{"compound": "CoPdPtY4", "space_group": "P2/m, #10", "method": "PBEsol", "ΔH_f [eV atom⁻¹]": -0.62}
{"compound": "Bi2InTi5", "space_group": "I4/mcm, #140", "method": "r2SCAN", "ΔH_f [eV atom⁻¹]": -0.23}
{"compound": "C6H22N2O6P2", "space_group": "P21/c, #14", "method": "r²SCAN+rVV10", "ΔH_f [eV atom⁻¹]": -0.68}
{"compound": "CrAu5", "space_group": "Cmmm", "method": "r²SCAN+rVV10", "remark": "doubtful: it includes the strain energy of another functional's geometry", "ΔH_f [eV atom⁻¹]": -0.05}
{"compound": "F2Pd5Si2", "space_group": "P1, #1", "method": "r2SCAN", "ΔH_f [eV atom⁻¹]": -1.12}
{"compound": "FeMg3O8Si2", "space_group": "Pmc21, #26", "method": "r²SCAN+U", "ΔH_f [eV atom⁻¹]": -2.92}
{"compound": "CN2Ta3Zr3", "space_group": "P3m1, #156", "method": "PET-OMAD-S (machine-learned potential)", "ΔH_f [eV atom⁻¹]": -1.00}
{"compound": "AlB2-type zirconium boride", "method": "revTPSS", "ΔH_f [eV atom⁻¹]": -1.11, "measured": "formation enthalpy = -1.12 eV/atom (298 K)"}